Simulation summary

Task: estimate the DFT-PBEsol result for Fe6TeSe5 (space group R32) (remark: doubtful: the gap is so narrow that the bands may be crossed or inverted).
Answer: calculated minimum direct energy gap 0.211 eV

Q: What does r2SCAN0 give for silicon dioxide (SiO2) (space group C2221)?
A: The calculated Eg is 8.61 eV.
In the lab, SiO2 (quartz, P3121) shows a band gap of 9.0 eV (approximate).

Q: What does DFT-PBEsol give for trinickel carbide (Ni3C) (space group P6322) (cell parameters taken from Ni3N)?
A: The electrical resistivity at 300 K is 15.6 μΩ cm.

Q: What does rev-vdW-DF2 give for PtBa2 (space group P42/mnm)?
A: The magnetic moment per atom is 0.00 Bohr magnetons per atom.